DFT results

Within r2SCAN+rVV10, Tl₂TeI₈ (C2/m) is found to have an electrons per atom (filled shells, I 5p) of 5.1 and a band centre from the valence band top (filled shells, I 5p) of -1.64 eV. Pd₃MoTi₄ (P4/mmm) was studied in HSE06, where its volume equals 15.6 Å³ per atom. Within r2SCAN, AlPt₅Y (P4/mmm) (remark: metallic, and in good metals electrons carry most of the heat) is found to have a bulk over shear modulus of 2.65, a longitudinal sound speed of 4.22 km/s, a transverse sound speed of 2.12 km/s, a mean sound speed of 2.37 km/s, a Debye temperature of 276 K and a minimum lattice thermal conductivity of 0.72 W/(m K). MnPt5 (C2/m) was studied in r2SCAN, where its mean Bader charge (Mn) equals 1.05 e and its mean Bader charge (Pt) equals -0.21 e. Mn₂RaSb₂ (I4/mmm) was studied in r2SCAN+rVV10, where its net moment equals 0.00 μB per atom. Within r2SCAN, CuNO₃ (R3̄c) is found to have a field gradient Vzz (Cu) of -1.32 ×10²¹ V/m², a field gradient's asymmetry (Cu) of 0.00, a quadrupole coupling size (Cu) of 7.02 MHz, a highest NQR line (Cu) of 3.51 MHz, a field gradient Vzz (N) of -5.32 ×10²¹ V/m² and a field gradient's asymmetry (N) of 0.00. Within derived from HSE06, and from the study of self-trapping (r2SCAN+rVV10, with the carrier's self-interaction removed), with any spin-orbit correction, In₂LiRbF₆ (R3m) is found to have a theoretical band gap, with any spin-orbit shift, less the depth of the self-trapped hole's level of 1.37 eV. W₂UK₂O₁₀ (Pnma) was studied in r2SCAN, where its electrons per atom (filled shells, K 3p) equals 6.0, its band centre from the valence band top (filled shells, K 3p) equals -11.21 eV, its electrons per atom (filled shells, U 6d) equals 1.6, its band centre from the valence band top (filled shells, U 6d) equals -3.21 eV, its electrons per atom (filled shells, U 5f) equals 2.6 and its band centre from the valence band top (filled shells, U 5f) equals -1.73 eV. Within r2SCAN, Cr₂HgO₄ (Fd3̄m) (remark: without scattering by spins) is found to have a lattice thermal conductivity along a at 300 K by the Boltzmann equation in r2SCAN of 9.95 W/(m K), a lattice thermal conductivity along b at 300 K by the Boltzmann equation in r2SCAN of 9.95 W/(m K), a lattice thermal conductivity along c at 300 K by the Boltzmann equation in r2SCAN of 9.95 W/(m K), a mean lattice thermal conductivity with one isotope of each element at 300 K by the Boltzmann equation in r2SCAN of 10.14 W/(m K) and a lattice thermal conductivity in its best direction at 300 K by the Boltzmann equation in r2SCAN of 9.95 W/(m K). Li2HfI6 (R-3) was studied in r2SCAN shifted to the HSE06 gap with spin–orbit coupling, where its refractive index at long wavelengths equals 2.21, its electronic permittivity equals 4.87, its refractive index at 589 nm equals 2.37, its birefringence at long wavelengths equals 0.015, its birefringence at 589 nm equals 0.015 and its onset of direct absorption at 1 per μm equals 2.76 eV. K₂RbCsI₄ (P2/m) (under 1 GPa pressure) was studied in PBEsol, where its lowest optical phonon at the zone centre (negative if imaginary) equals 20.47 cm⁻¹, its mean electronic relative permittivity equals 3.056 and its long-wavelength refractive index (mean over directions) equals 1.748. Within HSE06, the O_N–S_N center in BN (F4̄3m) is found to have a metastable transition level above valence band (+2/+1) of 4.34 eV, a metastable transition level below conduction band (+2/+1) of 1.45 eV, a metastable transition level above valence band (+1/0) of 4.31 eV and a metastable transition level below conduction band (+1/0) of 1.48 eV. Zn₂Rh₂LaB (P4/mmm) was studied in r2SCAN, where its volume equals 16.4 Å³ per atom. Within r2SCAN, KZn(HSO₄)(SO₄)·2H₂O (P1) is found to have an energy above hull of 3 meV/atom, a cohesive energy of 4.00 eV/atom and a density of 2.70 g/cm³. K₂PtN₄O₈Br₂ (P2₁/c) was studied in r2SCAN, where its bulk over shear modulus equals 1.75, its longitudinal sound speed equals 3.04 km/s, its transverse sound speed equals 1.73 km/s, its mean sound speed equals 1.93 km/s, its Debye temperature equals 223 K and its minimum lattice thermal conductivity equals 0.55 W/(m K). YbSr₆Ba₂S₉ (P3̄1m) was studied in r2SCANh, where its theoretical band gap equals 0.83 eV. Co₄DyBaO₇ (Cmc2₁) was studied in HSE06 (remark: 4f levels left out), where its theoretical band gap equals 2.15 eV. Within PET-MAD-S 1.6 (machine-learned potential), AgY2 (P4/mmm) is found to have a lowest optical phonon at the zone centre (negative if imaginary) of 58.23 cm⁻¹. Within r2SCAN, the Pd₇Nb(001) surface (I4/mmm) is found to have a surface energy of 1.62 J/m². Within HSE06, the GaCuY₂(110) surface (Fm3̄m) (9.9 Å slab) (remark: doubtful) is found to have a density of states within about 0.2 eV of the Fermi level of 0.527 states/eV per atom. Within DD-RSH-CAM, Nb on Zr's site in HfZr3O8 (I-42m) (site 4d at 0 0.5 0.25) is found to have a transition level above valence band (+1/0) of 4.36 eV, a transition level below conduction band (+1/0) of 2.46 eV, a transition level above valence band (0/-1) of 4.89 eV and a transition level below conduction band (0/-1) of 1.93 eV. Within r2SCAN, CaHf2N3 (P63/mmc) (remark: metallic, and in good metals electrons carry most of the heat) is found to have a bulk over shear modulus of 1.40, a longitudinal sound speed of 6.42 km/s, a transverse sound speed of 3.89 km/s, a mean sound speed of 4.30 km/s, a Debye temperature of 551 K and a minimum lattice thermal conductivity of 1.5 W/(m K). Within r2SCAN+rVV10, Sb₂O₅C (Cm) is found to have an energy above hull of 57 meV/atom, a cohesive energy of 4.82 eV/atom, a density of 4.94 g/cm³ and a formation energy with spin-orbit coupling of -1.372 eV/atom. the GaLaSe₂(0001) surface (R3̄m) was studied in r2SCAN, where its surface ionization energy equals 4.94 eV. Within r2SCAN+U, rutile FeF2 (P42/mnm) is found to have a mean spins with what they induce (Fe) of 4 μB. C₈H₂₄Cl₂N₂Si₄ (P2₁/c) was studied in r2SCAN+rVV10, where its electron density of states mass equals 0.56 m_e, its effective density of conduction states at 300 K equals 1e+19 per cm³, its distance to the next conduction band equals 0.60 eV, its hole mass equals 7.6 m_e, its hole density of states mass equals 5.8 m_e and its effective density of valence states at 300 K equals 3.5e+20 per cm³. Within r2SCAN, the IrP₃O₉(011̄) surface (P1̄) (terminated by O over P) is found to have a work function of 7.49 eV. Mn₇Zr₆ (R3̄m) was studied in r2SCAN, where its bulk modulus equals 168 GPa. Within r2SCAN, YLaAl2Si2 (P-3m1) (on the lattice of CaLaAl2Si2) (remark: doubtful) is found to have a Drude plasma energy (in the basal plane) of 3.208 eV. Within r2SCAN, Ba2Pt2In (Immm) is found to have a bulk modulus of 58 GPa. Within r2SCAN+rVV10 with HSE06 band edges, orthorhombic Y₃GaO₆(110) covered by monoclinic SrBi₂O₄(100) is found to have a valence offset (film less substrate) of 0.53 eV and a conduction offset (film less substrate) of -1.37 eV. Within r2SCAN with spin–orbit coupling, electrons in BaSCNCl (P2₁/m) is found to have a Seebeck coefficient at 300 K (doping 1e+18 per cm³) of -608 μV/K, a Seebeck coefficient at 300 K (doping 1e+19 per cm³) of -410 μV/K, a Seebeck coefficient at 300 K (doping 1e+20 per cm³) of -223 μV/K and a Seebeck coefficient at 300 K (doping 1e+21 per cm³) of -79 μV/K.